Calculated properties

With r2SCAN meta-GGA, we obtain for B5H2InO10 (C2) an electron density of states mass of 1.2 m_e, an effective density of conduction states at 300 K of 3.4e+19 per cm³, a distance to the next conduction band of 2.99 eV, a hole mass of 8.1 m_e, a hole density of states mass of 15 m_e and an effective density of valence states at 300 K of 1.4e+21 per cm³.
With r2SCAN meta-GGA, we obtain for CrN5Zr4 (R-3m) a formation energy of -1.7 eV/atom.
With r2SCAN+rVV10, we obtain for cubic LuMg(111) on top of tetragonal Ti5Si4(100) a work of separation of 3.00 J/m², a shortest distance across of 2.61 Å and a contact potential of -0.87 eV.
With BEEF-vdW, we obtain for AlHf2N (C2/m) a density of states within about 0.4 eV of the Fermi level of 0.367 states/eV per atom.
Calculations on BaCuSb (P63/mmc) with r2SCAN + SOC (remark: The undoped crystal's own electrons and holes change the coefficient by 10 μV/K or more up to 10²⁰ per cm³ at 300 K, up to 10²⁰ at 600 K and up to 10²⁰ at 900 K, and the second set's often at heavier doping and lower temperature too. Those values, of which some even have their sign reversed, hang on the overlap, and on giving electrons and holes the same relaxation time. r2SCAN can close a real gap. HSE06 gives these bands no gap) yield a undoped conductivity over relaxation time (a, 300 K) of 14 ×10¹⁸ per Ω m s, a undoped conductivity over relaxation time (a, 600 K) of 18 ×10¹⁸ per Ω m s, a undoped conductivity over relaxation time (a, 900 K) of 24 ×10¹⁸ per Ω m s, a undoped conductivity over relaxation time (c, 300 K) of 4.6 ×10¹⁸ per Ω m s, a undoped conductivity over relaxation time (c, 600 K) of 5.5 ×10¹⁸ per Ω m s and a undoped conductivity over relaxation time (c, 900 K) of 6.6 ×10¹⁸ per Ω m s.
With r2SCAN+rVV10, we obtain for Ag2NaTe2Tl (P-3m1) an energy above hull of 32 meV/atom, a cohesive energy of 2.88 eV/atom, a density of 7.07 g/cm³ and a formation energy with spin-orbit coupling of -0.382 eV/atom.
With r2SCAN+rVV10, we obtain for Y2Te5O13 (P-1) an electron mass (at 13° from [01−1]) of 0.89 m_e, an electron mass (at 22° from a) of 1.5 m_e and an electron mass (at 21° from [1−1−1]) of 2.1 m_e.
Calculations on Y2NbRuSi2 (P-4m2) with r2SCAN meta-GGA yield a resistivity times mean free path along worst axis of 58.7 ×10⁻¹⁶ Ω m².
Calculations on CdPb2S2Se2Sn (Pm) (superlattice with 1/1 periodicity) with DFT-LDA (remark: doubtful: it includes the strain energy of another functional's geometry) yield a formation energy of -0.5 eV/atom.
Calculations on AlCu2Ni (F-43m) with DFT (PBEsol) yield a density of states within about 0.2 eV of the Fermi level of 0.396 states/eV per atom, a mean Fermi velocity of 8.170 10⁵ m/s, a shear modulus (Hill average) of 41.09 GPa, a Young's modulus (Hill average) of 114.0 GPa, an elastic constant C11 of 172.1 GPa and an elastic constant C12 of 167.1 GPa.
Calculations on GeMg2N4Ti (Pmn21) with r2SCAN meta-GGA yield a mean Bader charge (Mg) of 1.70 e, a mean Bader charge (Ti) of 2.04 e, a mean Bader charge (Ge) of 2.04 e and a mean Bader charge (N) of -1.87 e.
Calculations on Cs4Ca2Cl4IBr3 (Amm2) (+0.5% uniaxial strain along [010]) with DFT-LDA yield a mean electron effective mass of 0.35 m_e.